Simulation summary

r2SCAN+U gives radium yttrium cobalt oxide (Ra2YCo3O7) (space group P2/m, monoclinic) an average Bader charge of Ra of 1.58 e, an average Bader charge of Y of 2.25 e, an average Bader charge of Co of 1.31 e and an average Bader charge of O of -1.33 e. r²SCAN predicts that tantalum carbide (Ta2C) (space group Pbcn, orthorhombic) has a net spin moment of 0.00 μ_B/atom. r²SCAN gives yttrium zirconium oxide (Y4Zr3O12) (space group P1, triclinic) an effective mass of electrons at an angle of 21° to the crystallographic a axis of 1.7 m0, a me* at 42° from b of 2.6 m0 and an effective mass of electrons (35° from the normal to the a–c plane) of 5.3 m0. LDA gives Na2LiGaF6 (space group Fm-3m) an atomic volume of 10.7 A^3/atom. r²SCAN predicts that Zr2MnIr3 (space group R-3m) has a first-neighbor distance r(Mn–Ir) of 2.53 angstrom and a first-neighbor distance r(Zr–Ir) of 2.92 angstrom. HSE06 + SOC predicts that holes in CaZnSi3O8 (space group P-1) (remark: The holes are so heavy that they may hop rather than move in bands, which the calculation assumes) has a thermoelectric power at 900 K and a carrier density of 1e+18 cm⁻³ of 799 uV/K, a thermoelectric power at 900 K and a carrier density of 1e+19 cm⁻³ of 600 uV/K, a thermoelectric power at 900 K and a carrier density of 1e+20 cm⁻³ of 402 uV/K and a thermoelectric power at 900 K and a carrier density of 1e+21 cm⁻³ of 200 uV/K. r²SCAN predicts that Cu2AlBS4 (space group I-4) has a Miller's ratio of 0.029 pm/V. a dielectric-dependent hybrid + SOC predicts that a Sr0.5Ca0.5HfO3/SrSn0.75Ti0.25O3 heterostructure, pseudomorphic on GdScO3(001) (remark: this method failed a lab check: barrier for electrons) has an Ec(SrSn0.75Ti0.25O3) - Ec(Sr0.5Ca0.5HfO3) of -1.127 eV. r2SCAN+U+rVV10 gives francium cobalt oxide (Fr4CoO4) (space group C2/m, monoclinic) an energy above hull (E_hull) of 74 meV per atom, a mass density of 7.67 g cm⁻³ and a formation energy with SOC of -1.266 eV per atom. r²SCAN predicts that zinc beryllium chloride (ZnBe2Cl6) (space group C2/c, monoclinic) has a conduction-band density-of-states effective mass of 0.80 m0, a NC (300 K) of 1.8e+19 cm^-3, an energy separation to the next conduction band of 0.84 eV, a hole effective mass of 4.4 m0, a density of states effective mass of holes of 10 m0 and an effective DOS Nv (T = 300 K) of 7.9e+20 cm^-3. r2SCAN+rVV10 gives C3H10BaNO9P3 (space group P-1) an electron effective mass of 2.80 m0. r2SCAN+rVV10 predicts that NbP2S6 (space group P1, triclinic) (T = 300 K) has a median vg of heat-carrying phonons along the κ_max direction of 2.3 km/s and a τ_median of heat carriers along the axis of largest κ of 15 ps. r2SCAN+rVV10 gives amorphous Si44Ge22S34 (remark: a learned potential made the glass; this method failed its lab check; its conductivities tend to be low) a harmonic (Allen-Feldman) thermal conductivity at 600 K of 0.358 W m⁻¹ K⁻¹. r²SCAN predicts that Y2MgRu intermetallic (space group P4/mmm, tetragonal) has an ε2 at 3 eV excluding the intraband (Drude) term of 9.4 and an ε2 at 5 eV excluding the intraband (Drude) term of 7.0. HLE17 gives As2S2Se (space group R3m) an electron effective mass of 0.23 m0. r²SCAN predicts that the (10-14) facet of strontium rhodium ruthenium oxide (Sr2RhRuO6) (space group R-3, rhombohedral) (outermost layer half a layer of O, subsurface half a layer of O and Sr2RhRuO2, from the bulk band edges) has a conduction band minimum below the vacuum level of 5.07 eV.